orthorhombic CsAg2I3 (Pnma) was studied in r2SCAN+rVV10, where its RMS atomic displacement (Cs, a axis, 298 K) equals 0.262 Å, its rms vibrational amplitude of Cs in the b direction at 298 K equals 0.175 Å, its root-mean-square displacement of cesium along the c axis at 298 K equals 0.228 Å, its RMS atomic displacement (Ag, a axis, 298 K) equals 0.232 Å, its rms vibrational amplitude of Ag in the b direction at 298 K equals 0.175 Å and its root-mean-square displacement of silver along the c axis at 298 K equals 0.217 Å.
hexagonal La2OSeF2 (P6_3/m) was studied in r2SCAN, where its root-mean-square displacement of lanthanum along the c axis at 298 K equals 0.070 Å, its 298 K rms displacement ⟨u_⊥c²⟩^(1/2) of lanthanum atoms equals 0.077 Å, its root-mean-square displacement of oxygen along the c axis at 298 K equals 0.082 Å, its 298 K rms displacement ⟨u_⊥c²⟩^(1/2) of oxygen atoms equals 0.086 Å, its root-mean-square displacement of selenium along the c axis at 298 K equals 0.085 Å and its 298 K rms displacement ⟨u_⊥c²⟩^(1/2) of selenium atoms equals 0.090 Å.
Within r2SCAN+U+rVV10, triclinic WCl4 (P-1) is found to have an RMS atomic displacement (W, a axis, 298 K) of 0.122 Å, an rms vibrational amplitude of W in the b direction at 298 K of 0.121 Å, a root-mean-square displacement of tungsten along the c axis at 298 K of 0.122 Å, an RMS atomic displacement (Cl, a axis, 298 K) of 0.148 Å, an rms vibrational amplitude of Cl in the b direction at 298 K of 0.150 Å and a root-mean-square displacement of chlorine along the c axis at 298 K of 0.147 Å.
Within r2SCAN, triclinic Ba2P2TeO9 (P-1) is found to have an RMS atomic displacement (Ba, a axis, 298 K) of 0.097 Å, an rms vibrational amplitude of Ba in the b direction at 298 K of 0.098 Å, a root-mean-square displacement of barium along the c axis at 298 K of 0.101 Å, an RMS atomic displacement (P, a axis, 298 K) of 0.083 Å, an rms vibrational amplitude of P in the b direction at 298 K of 0.086 Å and a root-mean-square displacement of phosphorus along the c axis at 298 K of 0.085 Å.
Within r2SCAN, zircon-type ScAsO4 is found to have a root-mean-square displacement of scandium along the c axis at 298 K of 0.064 Å, a 298 K rms displacement ⟨u_⊥c²⟩^(1/2) of scandium atoms of 0.067 Å, a root-mean-square displacement of arsenic along the c axis at 298 K of 0.050 Å, a 298 K rms displacement ⟨u_⊥c²⟩^(1/2) of arsenic atoms of 0.062 Å, a root-mean-square displacement of oxygen along the c axis at 298 K of 0.074 Å and a 298 K rms displacement ⟨u_⊥c²⟩^(1/2) of oxygen atoms of 0.091 Å.
Within r2SCAN, monoclinic Li3SbO4 (P2/c) is found to have an RMS atomic displacement (Li, a axis, 298 K) of 0.121 Å, an rms vibrational amplitude of Li in the b direction at 298 K of 0.118 Å, a root-mean-square displacement of lithium along the c axis at 298 K of 0.122 Å, an RMS atomic displacement (Sb, a axis, 298 K) of 0.065 Å, an rms vibrational amplitude of Sb in the b direction at 298 K of 0.060 Å and a root-mean-square displacement of antimony along the c axis at 298 K of 0.055 Å.
SrZr4(PO4)6 (R-3) was studied in r2SCAN, where its root-mean-square displacement of oxygen along the c axis at 298 K equals 0.123 Å and its 298 K rms displacement ⟨u_⊥c²⟩^(1/2) of oxygen atoms equals 0.118 Å.
Within r2SCAN, monoclinic Ba2Ca(BO3)2 (C2/m) is found to have an RMS atomic displacement (B, a axis, 298 K) of 0.077 Å, an rms vibrational amplitude of B in the b direction at 298 K of 0.079 Å, a root-mean-square displacement of boron along the c axis at 298 K of 0.087 Å, an RMS atomic displacement (O, a axis, 298 K) of 0.088 Å, an rms vibrational amplitude of O in the b direction at 298 K of 0.089 Å and a root-mean-square displacement of oxygen along the c axis at 298 K of 0.123 Å.
Within r2SCAN+rVV10, trigonal Sr2Bi2Te5 (P-3m1) is found to have a root-mean-square displacement of strontium along the c axis at 298 K of 0.112 Å, a 298 K rms displacement ⟨u_⊥c²⟩^(1/2) of strontium atoms of 0.104 Å, a root-mean-square displacement of bismuth along the c axis at 298 K of 0.128 Å, a 298 K rms displacement ⟨u_⊥c²⟩^(1/2) of bismuth atoms of 0.117 Å, a root-mean-square displacement of tellurium along the c axis at 298 K of 0.111 Å and a 298 K rms displacement ⟨u_⊥c²⟩^(1/2) of tellurium atoms of 0.105 Å.
orthorhombic Ca3Se2S (Immm) was studied in r2SCAN+rVV10, where its RMS atomic displacement (S, a axis, 298 K) equals 0.088 Å, its rms vibrational amplitude of S in the b direction at 298 K equals 0.093 Å and its root-mean-square displacement of sulfur along the c axis at 298 K equals 0.089 Å.
Within r2SCAN, EuAl2S4 (Cccm) is found to have an RMS atomic displacement (Eu, a axis, 298 K) of 0.124 Å, an rms vibrational amplitude of Eu in the b direction at 298 K of 0.104 Å, a root-mean-square displacement of europium along the c axis at 298 K of 0.101 Å, an RMS atomic displacement (Al, a axis, 298 K) of 0.077 Å, an rms vibrational amplitude of Al in the b direction at 298 K of 0.103 Å and a root-mean-square displacement of aluminum along the c axis at 298 K of 0.104 Å.
Ti2GeC MAX phase (P63/mmc) was studied in r2SCAN, where its root-mean-square displacement of titanium along the c axis at 298 K equals 0.056 Å, its 298 K rms displacement ⟨u_⊥c²⟩^(1/2) of titanium atoms equals 0.057 Å, its root-mean-square displacement of germanium along the c axis at 298 K equals 0.056 Å, its 298 K rms displacement ⟨u_⊥c²⟩^(1/2) of germanium atoms equals 0.099 Å, its root-mean-square displacement of carbon along the c axis at 298 K equals 0.066 Å and its 298 K rms displacement ⟨u_⊥c²⟩^(1/2) of carbon atoms equals 0.060 Å.
BiP3O9 (P21/c) was studied in r2SCAN, where its RMS atomic displacement (Bi, a axis, 298 K) equals 0.085 Å, its rms vibrational amplitude of Bi in the b direction at 298 K equals 0.089 Å, its root-mean-square displacement of bismuth along the c axis at 298 K equals 0.081 Å, its RMS atomic displacement (P, a axis, 298 K) equals 0.093 Å, its rms vibrational amplitude of P in the b direction at 298 K equals 0.083 Å and its root-mean-square displacement of phosphorus along the c axis at 298 K equals 0.082 Å.
rhombohedral Ca2P2Se6 (R-3) was studied in r2SCAN+rVV10, where its root-mean-square displacement of calcium along the c axis at 298 K equals 0.178 Å, its 298 K rms displacement ⟨u_⊥c²⟩^(1/2) of calcium atoms equals 0.112 Å, its root-mean-square displacement of phosphorus along the c axis at 298 K equals 0.121 Å, its 298 K rms displacement ⟨u_⊥c²⟩^(1/2) of phosphorus atoms equals 0.103 Å, its root-mean-square displacement of selenium along the c axis at 298 K equals 0.142 Å and its 298 K rms displacement ⟨u_⊥c²⟩^(1/2) of selenium atoms equals 0.123 Å.
chalcopyrite BeSnAs2 was studied in r2SCAN, where its root-mean-square displacement of beryllium along the c axis at 298 K equals 0.097 Å, its 298 K rms displacement ⟨u_⊥c²⟩^(1/2) of beryllium atoms equals 0.098 Å, its root-mean-square displacement of tin along the c axis at 298 K equals 0.088 Å, its 298 K rms displacement ⟨u_⊥c²⟩^(1/2) of tin atoms equals 0.087 Å, its root-mean-square displacement of arsenic along the c axis at 298 K equals 0.085 Å and its 298 K rms displacement ⟨u_⊥c²⟩^(1/2) of arsenic atoms equals 0.085 Å.
Within r2SCAN, monoclinic La2SiO5 (C2/c) is found to have an RMS atomic displacement (La, a axis, 298 K) of 0.086 Å, an rms vibrational amplitude of La in the b direction at 298 K of 0.085 Å, a root-mean-square displacement of lanthanum along the c axis at 298 K of 0.076 Å, an RMS atomic displacement (Si, a axis, 298 K) of 0.074 Å, an rms vibrational amplitude of Si in the b direction at 298 K of 0.074 Å and a root-mean-square displacement of silicon along the c axis at 298 K of 0.078 Å.